DFT results

## Al4SiO8 (C2/m), v_Al defect, Wyckoff position 4i (0.46, 0, 0.28), at the chemical potential limit that most favours the defect
r2SCAN with HSE06 band edges results
defect formation energy E^f for a mid-gap Fermi level: 1.04 eV

## BiNbF10 (P-1)
r2SCAN+rVV10 results
average net Bader charge per Bi atom: 3.02 e
average net Bader charge per Nb atom: 3.13 e
average net Bader charge per F atom: -0.62 e

## CaMg2Pd2 (P4/mbm)
r²SCAN results
second-order elastic constant C11: 121 GPa
second-order elastic constant C12: 53.9 GPa
second-order elastic constant C13: 53.5 GPa
second-order elastic constant C33: 79.2 GPa
second-order elastic constant C44: 26.0 GPa
second-order elastic constant C66: 27.4 GPa

## Ba3SrY8Cu4O20 (Pm)
r²SCAN results
N_v at 300 K: 3.5e+20 cm⁻³
energy separation to the next valence band of the same spin: 0.01 eV
separation of the valence-band edges of the two spin channels: 0.01 eV

## Cs2TlPO4 (Imm2)
WC results
atomic volume: 20.9 Å^3/atom

## Tl2TcF6 (P-3m1)
r²SCAN results
highest phonon frequency ω_max: 601 cm^-1
zone-center wavenumber ν_LO of the highest longitudinal mode: 601 cm^-1
⟨ω_ph⟩: 218 cm^-1
Debye temperature θ_D from the average phonon frequency: 418 K
width of the widest forbidden frequency range between phonon bands: 221 cm^-1
zero-point energy: 40.5 meV/atom

## C2N2S2Se (Pnma)
r2SCAN+D3(BJ) results
orientationally averaged effective hole mass (harmonic average): 2.256 m_e

## La2Rh4AuSb3 (P-4m2)
r²SCAN results
B_0: 127 GPa

## zinc silicate-IV
r²SCAN results
B_0: 121 GPa

## Ba2(SO4)2·H2O (P2_1)
HSE06 results
computed minimum vertical gap between the valence and conduction bands: 7.81 eV

## Ir10Cu2Au16Be12Cd2Al3 (Cm)
r²SCAN results
enthalpy of formation: -0.42 eV per atom

## Pb8S5Se3 (Cm), Cm order with 50% unlike pairs
HSE06 results
computed minimum direct band gap: 0.866 eV

## BaRu2Ga2B (P4/mmm), (001) facet
r²SCAN results
vacuum work function: 1.52 eV

## Sr3V2O8 (R-3m), -1.5% uniaxial strain along [1-100]
r²SCAN results
remark: doubtful
orientationally averaged effective hole mass (harmonic average): 2.091 m_e

## AgMnTe3 (R-3)
r2SCAN + SOC results
spin magnetisation: 0.24 T

## orthorhombic chrome carbide, at 600 kelvin
r²SCAN results
remark: metallic, and in good metals electrons carry most of the heat; the lattice part leaves out scattering by electrons, so may be too high
κ_L along a in a single 100 nm grain: 4.7 W m-1 K-1
grain-interior phonon thermal conductivity parallel to b at 100 nm grain size: 9.8 W m-1 K-1
phonon thermal conductivity in the c direction inside one 100 nm grain: 4.2 W m-1 K-1